Within r2SCAN, K3SbO4 (space group P2/c) is found to have an electrons per atom (filled shells, K 3p) of 6.0, a band centre from the valence band top (filled shells, K 3p) of -12.26 eV, an electrons per atom (filled shells, Sb 5s) of 0.8, a band centre from the valence band top (filled shells, Sb 5s) of -7.30 eV, an electrons per atom (filled shells, Sb 5p) of 1.1 and a band centre from the valence band top (filled shells, Sb 5p) of -3.78 eV.
Within r2SCAN, LaMgZn (space group Pmma) is found to have an electrons per atom (filled shells, La 5d) of 3.0, a band centre from the Fermi level (filled shells, La 5d) of -1.57 eV, an electrons per atom (filled shells, La 4f) of 0.2, a band centre from the Fermi level (filled shells, La 4f) of -0.90 eV, an electrons per atom (filled shells, Zn 3d) of 9.9 and a band centre from the Fermi level (filled shells, Zn 3d) of -7.26 eV.
LaAl3Si2 (space group P6/mmm) was studied in r2SCAN, where its electrons per atom (filled shells, Si 3p) equals 2.9 and its band centre from the Fermi level (filled shells, Si 3p) equals -3.73 eV.
Within r2SCAN, Ca2Ag3 (space group Cmce) is found to have an electrons per atom (filled shells, Ag 4d) of 9.9 and a band centre from the Fermi level (filled shells, Ag 4d) of -5.04 eV.
Within r²SCAN+rVV10, Nb2S2IBr (space group Imm2) is found to have an electrons per atom (filled shells, Nb 4d) of 4.1, a band centre from the valence band top (filled shells, Nb 4d) of -2.90 eV, an electrons per atom (filled shells, S 3p) of 4.3, a band centre from the valence band top (filled shells, S 3p) of -3.71 eV, an electrons per atom (filled shells, I 5p) of 5.2 and a band centre from the valence band top (filled shells, I 5p) of -3.20 eV.
RhCmO3 (space group Pnma) was studied in r2SCAN, where its electrons per atom (filled shells, Rh 4d) equals 7.3, its band centre from the valence band top (filled shells, Rh 4d) equals -2.73 eV, its electrons per atom (filled shells, Cm 6d) equals 1.2, its band centre from the valence band top (filled shells, Cm 6d) equals -4.49 eV, its electrons per atom (filled shells, Cm 5f) equals 7.1 and its band centre from the valence band top (filled shells, Cm 5f) equals -1.57 eV.
Cs2HgCdCl6 (space group Fm-3m) was studied in r²SCAN+rVV10, where its electrons per atom (filled shells, Cl 3p) equals 5.7 and its band centre from the valence band top (filled shells, Cl 3p) equals -1.63 eV.
vulcanite CuTe (space group Pmmn) was studied in r²SCAN+rVV10, where its electrons per atom (filled shells, Cu 3d) equals 9.8, its band centre from the Fermi level (filled shells, Cu 3d) equals -2.98 eV, its electrons per atom (filled shells, Te 5s) equals 1.9, its band centre from the Fermi level (filled shells, Te 5s) equals -11.53 eV, its electrons per atom (filled shells, Te 5p) equals 4.4 and its band centre from the Fermi level (filled shells, Te 5p) equals -3.29 eV.